- tetragonal Hf<sub>5</sub>Hg (#123): MS-PBEl volume of the unit cell 129.1 Å³, number of atoms in the cell 6, volume per atom 21.52 Å³
- TaWMo4 (Cmmm): EAM (force field) volume of the unit cell 192.4 Å³, number of atoms in the cell 12
- tetragonal Ag<sub>2</sub>Au (#139): EAM (force field) volume of the unit cell 101.2 Å³, number of formula units Z 2
- rhombohedral Hg<sub>5</sub>STe<sub>4</sub> (#160): DFT-PBE volume of the unit cell (hexagonal axes, 30 atoms) 1045 Å³, volume per atom 34.83 Å³
- rock salt MgSe (#225): DFT (LDA) volume of the unit cell 161.3 Å³, number of atoms in the cell 8
- CsLiPb2Cl6 (P4/mmm): DFT (LDA) volume of the unit cell 337.3 Å³, number of formula units Z 1
- FeCo3 (P-6m2): DFT-r2SCAN volume of the unit cell 44.08 Å³, number of formula units Z 1
- triclinic Ba<sub>2</sub>Ag<sub>6</sub>S<sub>5</sub> (#2): r2SCAN+rVV10 volume of the unit cell (52 atoms) 1183 Å³, volume per atom 22.75 Å³
- cubic CmO<sub>2</sub> (#225): PBEsol+U volume of the unit cell 160.3 Å³, number of atoms in the cell 12, volume per atom 13.36 Å³
- orthorhombic BeI<sub>2</sub> (#33): DFT-r2SCAN volume of the unit cell (12 atoms) 403.6 Å³
- Tl2Cu2SiS4 (Ccce): r2SCAN+rVV10 volume of the unit cell (36 atoms) 746.3 Å³
- tetragonal NbRhPtCu (#119): rMS-RPBEl volume of the unit cell (Z = 2) 115.0 Å³, volume per atom 14.37 Å³
- hexagonal close-packed Zn: DFT-PBE volume of the unit cell (2 atoms) 30.71 Å³
- tetragonal perovskite BaTiO<sub>3</sub>: rigid-ion Morse (force field) (remark: doubtful) volume of the unit cell 64.12 Å³, number of formula units Z 1
- CrXeF6 (P21/c): r2SCAN+U+rVV10 volume of the unit cell 521.6 Å³, number of formula units Z 4, volume per atom 16.30 Å³
- zinc blende TiC: PET-OMAD-S (machine-learned potential) volume of the unit cell (8 atoms) 102.9 Å³